Calculated properties

## Co2AgCu in P1, #1
LDA results
remark: another spin order may be lower
total spin moment per formula unit: 3.02 μB

## InI in Cmcm, #63
r2SCAN results
net magnetic moment: 0.00 μB per formula unit

## RbCo3O6 in C2/m, #12
r2SCAN results
remark: other calculations of this phase find no net moment
total magnetic moment per formula unit: 2.0 μB

## MgNiV4O8 in Cc, #9
PBE+U results
magnetic moment: 0.00 μB/formula unit

## Ti3WRu3Co in P4mm
LDA+SOC results
remark: another spin order may be lower
magnetic moment per formula unit: 1.46 μB

## Tl2TiO3 in Pnma, #62
r2SCAN results
total magnetic moment: 0.00 μB/formula unit

## NaLi2BiS3 in P3m1, #156
r²SCAN+rVV10 results
total magnetic moment per formula unit: 0.00 μB

## Y7Co6Al7 in P4/mbm, #127
r2SCAN results
total magnetic moment: 1.49 μB per formula unit